DFT results

## AgCd2GaSe4 (silver cadmium gallium selenide) in No. 121
PET-OMAD-S (machine-learned potential) results
unit-cell volume (Z = 2): 419.0 Å³